r2SCAN gives Ti2CoCu (P4/mmm) a magnetic polarization J of 0.008 T and an electron spin polarisation at ε_F of 34 %. r2SCAN predicts that Ni5Pd2 (#72) has a magnetic polarization J of 0.62 T and an electron spin polarisation at ε_F of -75 %.